Computed values

Ba2CdSb2 in Cmc21 by HSE -> unit-cell volume 767.6 Å³, number of formula units Z 4, volume per atom 38.38 Å³
TlCa2I5 in Cc by GGA-PBE -> unit-cell volume (Z = 4) 1440 Å³